{"formula": "S1 Se3 Zn4", "sg": "No. 160", "case": "free holes", "xc": "r2SCAN+SOC", "thermoelectric power (TEP) at 900 K with doping of 1e+18 per cubic centimetre [uV/K]": 642, "thermoelectric power (TEP) at 900 K with doping of 1e+19 per cubic centimetre [uV/K]": 445}
{"formula": "Cl3 I2 Tl5", "sg": "No. 12", "xc": "r2SCAN+rVV10", "distance to the convex hull [meV atom⁻¹]": 41, "cohesive energy per atom [eV atom⁻¹]": 2.84, "ρ [g/cc]": 6.35, "SOC-corrected formation energy [eV atom⁻¹]": -0.892}
{"formula": "Ge2 Mg1 Ni2 Y1", "sg": "No. 164", "xc": "r2SCAN", "volume per atom [A^3/atom]": 16.3}
{"formula": "Ca1 Rh4 Sn3 Sr2", "sg": "No. 115", "xc": "r2SCAN", "principal component of the electric field gradient at the strontium site [×10²¹ V/m²]": -2.13, "η_Q(Sr)": 0.66, "Sr quadrupolar coupling magnitude [MHz]": 15.7, "highest-frequency Sr NQR line [MHz]": 2.52, "principal component of the electric field gradient at the calcium site [×10²¹ V/m²]": 3.36, "η_Q(Ca)": 0.00}
{"formula": "Ga2 Ti1 Zn1", "sg": "No. 123", "xc": "r2SCAN", "K_0 [GPa]": 117}
{"formula": "B1 Pd2", "sg": "No. 58", "case": "+2.25% biaxial strain in the (001) plane", "xc": "SevenNet-l3i5 (machine-learned potential)", "strain energy per atom [meV atom⁻¹]": 6.710, "mean in-plane stress σ_∥ (positive = tensile) [GPa]": 3.617}
{"formula": "KNbO3", "sg": "P4mm", "case": "-2% biaxial strain in the (110) plane", "xc": "DD-RSH-CAM", "calculated lowest direct band-gap energy E_dir [eV]": 4.608}
{"formula": "Cd1 O3 Te1", "sg": "No. 62", "case": "temperature: 300", "xc": "Boltzmann equation in PET-MAD, on a structure that the potential relaxed and DFT didn't", "off-diagonal share of the lattice thermal conductivity at 300 K in an MLIP-based BTE calculation [%]": 54.05, "fractional four-phonon scattering rate Γ_4/Γ_tot of heat-carrying phonons at 300 K from the Boltzmann transport equation (BTE) using an ML interatomic potential [%]": 19.4, "phonon mean-free-path at a normalised accumulated thermal conductivity of 0.5 at 300 K (Peierls–Boltzmann equation, ML interatomic potential) [nm]": 4.1, "lattice thermal conductivity along the a axis at 300 K from the Boltzmann transport equation with a machine learning interatomic potential [W/m·K]": 1.01, "κ_ph,b (300 K, MLIP + BTE) [W/m·K]": 0.78, "MLIP-based BTE lattice thermal conductivity along c at 300 K [W/m·K]": 0.70}